Computed values

r2SCAN meta-GGA predicts that BaTeS3 (space group P2_1/m, monoclinic) has a mean atomic volume of 30 Å^3/atom.
r²SCAN+U predicts that KSrCrF6 (space group P6_3, hexagonal) (remark: the magnetic order is undecided) has a net spin moment of 0.3 μB/atom.